{"formula": "BiNi5Y12", "sg": "Immm, orthorhombic", "xc": "DFT-r2SCAN", "calculated energy gap [eV]": 0.00}
{"formula": "TiV5", "case": "(110) film, about 14 Å thick ({211} on the underlying cubic axes)", "xc": "DFT-PBEsol", "calculated energy gap [eV]": 0.00}
{"formula": "IrLa2S5", "sg": "Pbam, orthorhombic", "xc": "DFT-HSE06", "calculated energy gap [eV]": 0.00}
{"formula": "TiO2", "sg": "P3121, trigonal", "xc": "DFT-HSE06", "calculated energy gap [eV]": 5.24, "measured": "TiO2 (phase not stated): band gap 3.0 eV (298 K)"}